First-principles data

Compound; Symmetry; Theory; Electron effective mass m* [m₀]
BaZn2Hf2O7; I4/mmm; DFT (r2SCAN); 0.46